DFT results

At the r2SCAN + spin-orbit coupling level, hole-type charge carriers in TlI-type BrTl shows a highest power factor over relaxation time (300 K) of 7.3 ×10¹⁰ W/(m K² s), a highest power factor over relaxation time (600 K) of 25 ×10¹⁰ W/(m K² s) and a highest power factor over relaxation time (900 K) of 50 ×10¹⁰ W/(m K² s).
At the HSE06 hybrid DFT level, Co_Y in CdCsSe3Y (Cmcm) shows a transition level above valence band (+2/0) of 0.19 eV, a transition level below conduction band (+2/0) of 2.95 eV, a transition level above valence band (0/-1) of 0.74 eV, a transition level below conduction band (0/-1) of 2.40 eV, a transition level above valence band (-1/-2) of 2.74 eV and a transition level below conduction band (-1/-2) of 0.40 eV.
At the r2SCAN meta-GGA level, FeNiSb2Ti2 (R3m) shows a hole Frohlich coupling of 0.354, a hole polaron binding of 14 meV, a hole polaron mass of 1.3 m_e and a mean longitudinal polar phonon of 41 meV.
At the HSE06 + spin-orbit coupling level, mobile electrons in PbSn3Te4 (Cmmm) shows a highest power factor over relaxation time (300 K) of 16 ×10¹⁰ W/(m K² s), a highest power factor over relaxation time (600 K) of 69 ×10¹⁰ W/(m K² s) and a highest power factor over relaxation time (900 K) of 140 ×10¹⁰ W/(m K² s).
At the r2SCAN meta-GGA level, As4HfNi2Pd2Ti2 (Pm) shows a field gradient Vzz (Hf) of -11.9 ×10²¹ V/m², a field gradient's asymmetry (Hf) of 0.72, a quadrupole coupling size (Hf) of 969 MHz and a highest NQR line (Hf) of 196 MHz.
According to MACE-MPA-0 (machine-learned potential), AgAuN2O6 (P2) (at 4 GPa) has a volume of 13.2 Å³ per atom.
At the r2SCAN meta-GGA level, Cu2NiTi (F-43m) shows a nearest neighbours (Ni–Cu) of 2.52 Å, a nearest neighbours (Ti–Cu) of 2.52 Å and a nearest neighbours (Ti–Ni) of 2.52 Å.
At the r2SCAN+rVV10 level, amorphous Si-P-Ca-O (cation ratio Si:P:Ca = 70:21:9) (remark: a learned potential made the glass) shows a density of 2.391 g/cm³, a Young's modulus of 59.404 GPa, a mean coordination of the cations of 4.182, a mean bond length of 1.699 Å and a formation energy of -2.861 eV/atom.
According to r2SCAN + spin-orbit coupling, Fe15V2Y2 (R-3m) has an orbital moments (spins along c, V) of -0.029 μB and an orbital moments (spins along a, V) of -0.029 μB.
According to HSE06 hybrid DFT, the V_Ge-H_i complex in tetragonal GeO2 (remark: the host may rearrange around v_Ge–H_i(0); v_Ge–H_i can rearrange into a lower defect) has a metastable transition level above valence band (0/-1) of 1.56 eV and a metastable transition level below conduction band (0/-1) of 2.18 eV.
According to r2SCAN and r2SCAN+rVV10, Li2SnSe3 (Cc) has a largest Pockels coefficient of 5.93 pm/V, a largest n3r of 71.3 pm/V and a largest n3r over the permittivity along the field of 7.93 pm/V.
According to HSE06 + spin-orbit coupling, hexagonal Na3Sb (P63/mmc) has a undoped Seebeck coefficient (600 K) of -567 μV/K and a undoped Seebeck coefficient (900 K) of -388 μV/K.
According to DFT (PBEsol), Hf2SnAs3 (P-4m2) has an elastic constant C33 of 216.5 GPa, an elastic constant C44 of 30.44 GPa, a Drude plasma energy (mean over directions) of 4.024 eV, a Drude plasma energy (in the basal plane) of 4.645 eV, a Drude plasma energy (along c) of 2.329 eV and a resistivity times mean free path, ρλ (mean over directions) of 20.97 10⁻¹⁶ Ω m².
According to r2SCAN meta-GGA, CrMgPd6 (P4/mmm) has an electrons per atom (filled shells, Cr 3d) of 4.8, a band centre from the Fermi level (filled shells, Cr 3d) of -1.87 eV, an electrons per atom (filled shells, Pd 4d) of 9.4 and a band centre from the Fermi level (filled shells, Pd 4d) of -2.70 eV.
According to HSE06 + spin-orbit coupling, Cd5S4Se (R3m) has a undoped Seebeck coefficient (900 K) of -667 μV/K.
According to HSE06 hybrid DFT, Ba2LaRhO6 (C2/m) has a calculated band gap of 1.16 eV.
At the r2SCAN+rVV10 level, Cl6Ga4H (Pmn21) shows a mean Bader charge (Ga) of 1.05 e, a mean Bader charge (H) of -0.35 e and a mean Bader charge (Cl) of -0.64 e.
At the DFT-LDA level, GeHgTe4Zn2 (C2/m) (on the lattice of HgSnZn2Te4) shows a density of states within about 0.2 eV of the Fermi level of 0.307 states/eV per atom.
According to GW (G0W0@r2SCAN), BaPb2(CO3)2F2 (R-3m) has a calculated band gap of 6.50 eV.
At the r2SCAN+rVV10 with HSE06 band edges level, Rb vacancy in Rb2Pt3S4 (Fmmm) (remark: further charges may be stable) shows a transition level above valence band (0/-1) of 0.45 eV and a transition level below conduction band (0/-1) of 1.91 eV.
At the r2SCAN meta-GGA level, Ag8Hf16SiTe7 (P4mm) shows a density of 10.71 g/cm³, an energy above competing phases of 63 meV/atom, a cohesive energy of 4.99 eV/atom and a states at Fermi level of 0.27 per eV per atom.
At the r2SCAN meta-GGA level, C3Ca3S (Cm) shows a formation energy of -0.82 eV per atom.
According to r2SCAN meta-GGA, Bi2CaPd3 (C2/m) has a states at the Fermi level per eV per atom of its element (Ca 3d) of 0.25, a states at the Fermi level per eV per atom of its element (Pd 4d) of 0.26, a states at the Fermi level per eV per atom of its element (Bi 6s) of 0.044 and a states at the Fermi level per eV per atom of its element (Bi 6p) of 0.52.
At the HSE06 hybrid DFT level, Al3AsN2 (P3m1) shows a lowest optical phonon at the zone centre (negative if imaginary) of 95.71 cm⁻¹.
At the RPBE level, PrPt (Pnma) shows a volume of 25.6 Å³ per atom.
At the r2SCAN+rVV10 with HSE06 band edges level, O_Bi in BaBi4Mg5 (P-3m1) (site 2d at 1/3 2/3 0.4) shows a transition level above valence band (+1/0) of 0.47 eV, a transition level below conduction band (+1/0) of 0.12 eV, a transition level above valence band (0/-1) of 0.59 eV and a transition level below conduction band (0/-1) of 0.00 eV.
According to r2SCAN meta-GGA, K2O3Sn2 (I213) has a shear modulus of 19 GPa and a Young's modulus of 46 GPa.
At the r2SCAN+U level, Sr4CrMoO8 (C2/m) shows a hole mass (along [10−1]) of 4.4 m_e, a hole mass (along b) of 4.7 m_e and a hole mass (along [101]) of 40 m_e.
According to r2SCAN meta-GGA, AuMg6Zn (I4/mmm) has a states at the Fermi level of 0.32 per eV per atom.
According to r2SCAN+rVV10, CLa4Se3 (P2/c) has a mean Bader basin volume (La) of 22.9 Å³, a mean Bader basin volume (C) of 22.6 Å³ and a mean Bader basin volume (Se) of 32.6 Å³.
According to r2SCAN meta-GGA, Cu2NbPd8 (C2/m) has a plasma frequency of 3.18 eV, a rms Fermi velocity of 3.77 ×10⁵ m/s, a resistivity times mean free path of 20.7 ×10⁻¹⁶ Ω m², a lowest plasma frequency of 2.80 eV, a highest plasma frequency of 3.70 eV and a resistivity times mean free path along best axis of 17.1 ×10⁻¹⁶ Ω m².
According to r2SCAN meta-GGA, Hf2InO12P3 (R-3c) has a nearest neighbours (P–O) of 1.53 Å, a nearest neighbours (Hf–O) of 2.05 Å and a nearest neighbours (In–O) of 2.90 Å.